## I4/mcm Fe2B(101) on R3m GeTe(11-20)
r2SCAN+rVV10 results
remark: this method failed a lab check: work of separation
work of separation: 1.86 J/m²

## BaB<sub>2</sub>Se<sub>6</sub>(001) [Cmce] with a hafnium tritelluride (001) [P2<sub>1</sub>/m] overlayer
r2SCAN+rVV10 results
remark: this method failed a lab check: work of separation
work of separation: 0.295 J/m²

## tungsten(110) [Im-3m] with a HoMg(110) [Pm-3m] overlayer
r2SCAN+rVV10 results
work of separation: 3.24 J/m²
shortest distance across: 2.76 Å
contact potential: -1.32 eV

## lanthanum oxyorthosilicate (010) [P2<sub>1</sub>/c] with a titanium silicon carbide (0001) [P6<sub>3</sub>/mmc] overlayer
r2SCAN+rVV10 results
remark: this method failed a lab check: work of separation
work of separation: 1.42 J/m²

## Zr<sub>3</sub>GeO<sub>8</sub>(101) [I-42m] with a BaMg<sub>2</sub>Sb<sub>2</sub>(10-11) [P-3m1] overlayer
r2SCAN+rVV10 results
work of separation: 1.36 J/m²
shortest distance across: 1.96 Å
interface dipole: 0.61 eV

## xenon(111) [Fm-3m] with a magnesium telluride (10-10) [P6<sub>3</sub>mc] overlayer
r2SCAN+rVV10 results
work of separation: 0.149 J/m²
shortest distance across: 3.64 Å
interface dipole: 0.529 eV

## R3c BaB2O4(11-20) on C2/m Ga2O3(100)
r2SCAN+rVV10 results
work of separation: 0.71 J/m²
shortest distance across: 1.90 Å
interface dipole: -1.31 eV

## gallium antimonide (111)B [F-43m] with an aluminum(111) [Fm-3m] overlayer, coincidence cell 4
r2SCAN+rVV10 results
remark: this method failed a lab check: work of separation
work of separation: 0.986 J/m²

## Pnma TiSi(001) on P-3m1 Ag2F(01-11)
r2SCAN+rVV10 results
work of separation: 2.37 J/m²
shortest distance across: 1.93 Å
contact potential: -0.79 eV

## CuZn(110) on B-ended VB2(0001) (aluminium diboride structure)
r2SCAN+rVV10 results
work of separation: 3.11 J/m²
work of adhesion (at most twice the metal's surface energy): 3.11 J/m²
contact angle: 22 degrees
spacing: 1.93 Å

## germanium telluride (111) [Fm-3m] with a tungsten diselenide (0001) [P6<sub>3</sub>/mmc] overlayer
r2SCAN+rVV10 results
work of separation: 0.317 J/m²
shortest distance across: 3.20 Å
interface dipole: -0.137 eV

## sodium antimonide (10-11) [P6<sub>3</sub>/mmc] with a Nb<sub>3</sub>Si(100) [P4<sub>2</sub>/n] overlayer
r2SCAN+rVV10 results
remark: this method failed a lab check: work of separation
work of separation: 1.34 J/m²